First-principles data

MgSiO3 ilmenite / GGA-PBEsol / strong-absorption edge at α = 10 × 10⁴ cm⁻¹ 6.897 eV / reflectivity at 589 nm 8.252 % / refractive index at 589 nm 1.806 / extinction coefficient at 589 nm 0.000 / refractive index at 193 nm 2.111 / extinction coefficient at 193 nm 0.106 [experimental value: MgSiO3 (enstatite (orthorhombic)): refractive index 1.65 (at 589 nm, single value)]
orthorhombic Ca2Ga2O5 [#46] / HSE / strong-absorption edge at α = 10 × 10⁴ cm⁻¹ 5.521 eV / reflectivity at 589 nm 8.853 % / refractive index at 589 nm 1.847 / extinction coefficient at 589 nm 0.000 / refractive index at 193 nm 2.150 / extinction coefficient at 193 nm 0.253
orthorhombic PbGe2Si5 [#25] / TASK / strong-absorption edge at α = 10 × 10⁴ cm⁻¹ 2.153 eV / reflectivity at 589 nm 38.90 % / refractive index at 589 nm 4.274 / extinction coefficient at 589 nm 0.405 / refractive index at 193 nm 1.246 / extinction coefficient at 193 nm 2.838
gamma-Si3N4 [#227], (111) plane strained biaxially by +1.5% / GGA-PBEsol / strong-absorption edge at α = 10 × 10⁴ cm⁻¹ 5.507 eV / reflectivity at 589 nm 16.97 % / refractive index at 589 nm 2.401 / extinction coefficient at 589 nm 0.000 / refractive index at 193 nm 3.198 / extinction coefficient at 193 nm 0.480 [experimental value: unstrained Si3N4 (amorphous): refractive index 2 (at 1060 nm, 298 K)]
monoclinic PdTeO3 [#11] / evGW0@PBEsol / strong-absorption edge at α = 10 × 10⁴ cm⁻¹ 2.870 eV / reflectivity at 589 nm 19.20 % / refractive index at 589 nm 2.559 / extinction coefficient at 589 nm 0.027 / refractive index at 193 nm 2.177 / extinction coefficient at 193 nm 1.258
orthorhombic Sb2SeO6 [#68] / HSE / strong-absorption edge at α = 10 × 10⁴ cm⁻¹ 4.138 eV / reflectivity at 589 nm 15.71 % / refractive index at 589 nm 2.313 / extinction coefficient at 589 nm 0.000 / refractive index at 193 nm 2.706 / extinction coefficient at 193 nm 1.138
CaB2O4 [Cccm] / SCAN / strong-absorption edge at α = 10 × 10⁴ cm⁻¹ 8.506 eV / reflectivity at 589 nm 6.742 % / refractive index at 589 nm 1.701 / extinction coefficient at 589 nm 0.000 / refractive index at 193 nm 1.898 / extinction coefficient at 193 nm 0.069
orthorhombic SrSnO3 [#74] / r²SCAN / strong-absorption edge at α = 10 × 10⁴ cm⁻¹ 4.019 eV / reflectivity at 589 nm 11.45 % / refractive index at 589 nm 2.023 / extinction coefficient at 589 nm 0.000 / refractive index at 193 nm 2.280 / extinction coefficient at 193 nm 0.338
GeSeS [P-4m2], 2 + 2 superlattice / r²SCAN / strong-absorption edge at α = 10 × 10⁴ cm⁻¹ 3.258 eV / reflectivity at 589 nm 24.05 % / refractive index at 589 nm 2.910 / extinction coefficient at 589 nm 0.191 / refractive index at 193 nm 2.244 / extinction coefficient at 193 nm 1.828
tetragonal Al5H9 [#107] / HSE06+D3(BJ) / strong-absorption edge at α = 10 × 10⁴ cm⁻¹ 3.552 eV / reflectivity at 589 nm 12.76 % / refractive index at 589 nm 2.111 / extinction coefficient at 589 nm 0.000 / refractive index at 193 nm 1.744 / extinction coefficient at 193 nm 0.983
monoclinic Pb2Sn2S3Te [#8] / r²SCAN0 (remark: doubtful) / strong-absorption edge at α = 10 × 10⁴ cm⁻¹ 1.157 eV / reflectivity at 589 nm 49.98 % / refractive index at 589 nm 5.450 / extinction coefficient at 589 nm 1.407 / refractive index at 193 nm 0.945 / extinction coefficient at 193 nm 2.230
trigonal Rb2NaCoH6 [#164], under +2.4% shear between [0001] and [1-100] / r²SCAN / strong-absorption edge at α = 10 × 10⁴ cm⁻¹ 4.310 eV / reflectivity at 589 nm 8.333 % / refractive index at 589 nm 1.812 / extinction coefficient at 589 nm 0.000 / refractive index at 193 nm 1.229 / extinction coefficient at 193 nm 0.605